First-principles data

We ran r2SCAN+D3(BJ) on C6H11AuCl2S3 (P212121) (uniaxial [001] strain of +1%) and found that its CBM effective mass is 2.33 m0.